Calculations on GeO₄PbSr (P2₁2₁2₁, #19) with r²SCAN (remark: signs depend on the cell's orientation) yield a second-harmonic generation coefficient d14 of -1.57 pm/V.

With r²SCAN, we obtain for F₁₀NaSb₃ (P6₃, #173) (remark: signs depend on the cell's orientation) a second-harmonic generation coefficient d33 of 0.39 pm/V and a second-harmonic generation coefficient d31 of -0.19 pm/V.

Calculations on AsBiN (Cm, #8) with r²SCAN (remark: signs depend on the cell's orientation) yield a second-harmonic generation coefficient d11 of 262 pm/V, a second-harmonic generation coefficient d12 of -261 pm/V, a second-harmonic generation coefficient d13 of 18.7 pm/V, a second-harmonic generation coefficient d32 of 5.62 pm/V, a second-harmonic generation coefficient d33 of -3.70 pm/V and a second-harmonic generation coefficient d31 of -0.99 pm/V.

Calculations on CdMgSe₄Zn₂ (I4̄2m, #121) with r²SCAN (remark: signs depend on the cell's orientation) yield a second-harmonic generation coefficient d14 of 16.2 pm/V.

Calculations on SSe (C2, #5) with r²SCAN (remark: signs depend on the cell's orientation) yield a second-harmonic generation coefficient d16 of -24.7 pm/V, a second-harmonic generation coefficient d14 of -23.1 pm/V, a second-harmonic generation coefficient d22 of -7.60 pm/V and a second-harmonic generation coefficient d23 of -6.70 pm/V.

With r²SCAN, we obtain for GaInS₂Se₂Zn (P1, #1) (remark: signs depend on the cell's orientation) a second-harmonic generation coefficient d14 of 25.1 pm/V, a second-harmonic generation coefficient d31 of -3.77 pm/V, a second-harmonic generation coefficient d32 of 2.90 pm/V, a second-harmonic generation coefficient d23 of 2.85 pm/V, a second-harmonic generation coefficient d16 of -2.25 pm/V and a second-harmonic generation coefficient d11 of 2.03 pm/V.

With r²SCAN, we obtain for Hf₂Pt₄Sb₄Ti (I4̄2m, #121) (remark: signs depend on the cell's orientation) a second-harmonic generation coefficient d14 of -146 pm/V.

With r²SCAN, we obtain for In4AsP3 (Amm2) (remark: signs depend on the cell's orientation) a second-harmonic generation coefficient d32 of 95.9 pm/V, a second-harmonic generation coefficient d31 of -95.2 pm/V and a second-harmonic generation coefficient d33 of 2.28 pm/V.

With r²SCAN, we obtain for C₃Ca₂Na₂O₉ (Amm2, #38) (remark: signs depend on the cell's orientation) a second-harmonic generation coefficient d33 of -1.21 pm/V, a second-harmonic generation coefficient d31 of 0.94 pm/V and a second-harmonic generation coefficient d32 of 0.34 pm/V.

Calculations on BaAu2SnSe4 (I222) with r²SCAN (remark: signs depend on the cell's orientation) yield a second-harmonic generation coefficient d14 of -23.8 pm/V.

Calculations on AlInS₂Se (Cmc2₁, #36) with r²SCAN (remark: signs depend on the cell's orientation) yield a second-harmonic generation coefficient d33 of 9.79 pm/V, a second-harmonic generation coefficient d31 of 9.02 pm/V and a second-harmonic generation coefficient d32 of 3.46 pm/V.

With r²SCAN, we obtain for Ga₂S₃TeZn (P1, #1) (remark: signs depend on the cell's orientation) a second-harmonic generation coefficient d14 of -29.0 pm/V, a second-harmonic generation coefficient d11 of -11.1 pm/V, a second-harmonic generation coefficient d13 of -9.76 pm/V, a second-harmonic generation coefficient d22 of -4.61 pm/V, a second-harmonic generation coefficient d32 of -3.83 pm/V and a second-harmonic generation coefficient d16 of -3.63 pm/V.